## Cu3Ag3P2S8 (P1), holes in the valence band
r2SCAN+SOC results
highest power factor over relaxation time (300 K): 5.1 ×10¹⁰ W/(m K² s)
highest power factor over relaxation time (600 K): 17 ×10¹⁰ W/(m K² s)
highest power factor over relaxation time (900 K): 27 ×10¹⁰ W/(m K² s)